Simulation summary

| crystal | space group | case | method | remark | result |
|---|---|---|---|---|---|
| alpha-SrSiO3 | C2/c | In substituting for Si (site 1 of 2), 1 in 6 | r²SCAN | - | total magnetic moment per cell 1 μB; largest local spin magnetic moment μ_spin 0.210 μB |
| 211 MAX phase AlCTa₂ | - | Cr atom occupying an Al lattice site, 1 in 8 | HSE12s | doubtful | total magnetic moment per cell 3.815 μB |
| NaAlP2S6 | Fdd2 | neutral Na interstitial, 40-atom cell | HSE | doubtful | total magnetic moment per cell 0.000 μB; largest local spin magnetic moment μ_spin 0.000 μB |
| EuHBr | P4/nmm | S substituting for Br, 1 in 8 | r²SCAN | - | total magnetic moment per cell 55 μB; largest local spin magnetic moment μ_spin 6.766 μB |